{"formula": "Al₂Cu", "sg": "Pmmm", "xc": "rev-vdW-DF2", "near-Fermi-level density of states (DOS, window half-width ≈ 0.2 eV) [states/eV per atom]": 0.290}